First-principles data

When ZrRuSb in #216 is calculated with PBEsol, the volume of the unit cell (Z = 4) is 246.4 Å³.
We ran r2SCAN+D3(BJ) on LiYOSe in #160 and found that its volume of the unit cell (hexagonal axes) is 203.2 Å³ and its number of formula units Z is 3.
When Hf₂AlN in #12 is calculated with r2SCAN+SOC, the volume of the unit cell (Z = 2) is 125.3 Å³ and the volume per atom is 15.66 Å³.
When ReCoB in Pnma is calculated with PBEsol, the volume of the unit cell (Z = 4) is 116.6 Å³ and the volume per atom is 9.720 Å³.
When tin(IV) sulfide in #4 is calculated with rev-vdW-DF2, the volume of the unit cell is 348.6 Å³ and the number of atoms in the cell is 12.
When ScInSe2 in R-3m is calculated with HSE06+D3, the volume of the unit cell (hexagonal axes, Z = 3) is 288.6 Å³.
We ran SevenNet-l3i5 (machine-learned potential) on Pb₅HgS₆ in #164 and found that its volume of the unit cell (12 atoms) is 313.6 Å³ and its volume per atom is 26.14 Å³.
When K₂AcF₅ in #63 is calculated with r2SCAN, the volume of the unit cell (32 atoms) is 607.4 Å³.
When CaSnN₂ in #166 is calculated with AM05, the volume of the unit cell (hexagonal axes, 12 atoms) is 228.5 Å³ and the volume per atom is 19.04 Å³.
When GaIn₃N₄ in #156 is calculated with LDA, the volume of the unit cell (8 atoms) is 112.2 Å³ and the volume per atom is 14.03 Å³.
We ran PBE on RhPd₆Pt in #225 and found that its volume of the unit cell (32 atoms) is 485.8 Å³ and its volume per atom is 15.18 Å³.
We ran r2SCAN on Hf₄Pd₅Sn₄ in #215 and found that its volume of the unit cell is 261.4 Å³ and its number of atoms in the cell is 13.
We ran PET-OMAD-S+D3(BJ) (machine-learned potential) on BeCd₃Te₄ in #156 and found that its volume of the unit cell is 239.6 Å³ and its number of atoms in the cell is 8.
We ran r2SCAN+rVV10 on Nd₂Bi in #139 and found that its volume of the unit cell (12 atoms) is 381.7 Å³.
When KHTe in #11 is calculated with HSE06, the volume of the unit cell (Z = 2) is 190.7 Å³.
When Sr2SeTe in R3m is calculated with LDA, the volume of the unit cell (hexagonal axes) is 383.2 Å³ and the number of formula units Z is 3.
When digallium pentatelluride in #87 is calculated with rev-vdW-DF2, the volume of the unit cell is 451.8 Å³ and the number of formula units Z is 2.
When RhTi₇Si₈O₂₈ in #5 is calculated with r2SCAN+U, the volume of the unit cell (Z = 2) is 970.6 Å³.
When barium neodymium niobate in #225 is calculated with r2SCAN, the volume of the unit cell is 642.8 Å³ and the number of formula units Z is 4.
We ran LDA on β-gallia in #12 and found that its volume of the unit cell is 207.8 Å³ and its number of atoms in the cell is 20.
When V₂Ni₈AlGa in #2 is calculated with PET-OMat-S (machine-learned potential), the volume of the unit cell (12 atoms) is 138.6 Å³ and the volume per atom is 11.55 Å³.
We ran HSE06 on Al₂WO₆ in #162 and found that its volume of the unit cell is 83.42 Å³ and its number of formula units Z is 1.
When WMo₄S₁₀ in #8 is calculated with rVV10, the volume of the unit cell is 554.6 Å³, the number of formula units Z is 2 and the volume per atom is 18.49 Å³.
We ran r2SCAN on ScTi2Mn in P4/mmm and found that its volume of the unit cell is 296.8 Å³ and its number of atoms in the cell is 16.
When K₃Bi₃USe₈ in #166 is calculated with r2SCAN+rVV10, the volume of the unit cell (hexagonal axes) is 1429 Å³ and the number of formula units Z is 3.
When W₄Se₅Te₃ in #8 is calculated with PBE+D3(BJ), the volume of the unit cell (24 atoms) is 515.8 Å³.
We ran r2SCAN+rVV10 on CoSnF₆ in #148 (remark: doubtful: it relaxed to a cell whose proportions differ from the given one's by over 8%) and found that its volume of the unit cell (hexagonal axes, 24 atoms) is 304.9 Å³ and its volume per atom is 12.70 Å³.
When Li₂NiNpO₆ in #1 is calculated with r2SCAN+U, the volume of the unit cell is 104.7 Å³ and the number of atoms in the cell is 10.
When KBiTi₂O₆ in #123 is calculated with MACE-MPA-0 (machine-learned potential), the volume of the unit cell (10 atoms) is 121.3 Å³.
When krypton in #225 is calculated with PET-OMat-S+D3(BJ) (machine-learned potential), the volume of the unit cell (4 atoms) is 207.7 Å³.
When Rb₂ThIrO₆ in #225 is calculated with r2SCAN, the volume of the unit cell is 610.0 Å³, the number of atoms in the cell is 40 and the volume per atom is 15.25 Å³.
We ran PBEsol on KTiOSe in #25 and found that its volume of the unit cell is 92.26 Å³ and its number of formula units Z is 1.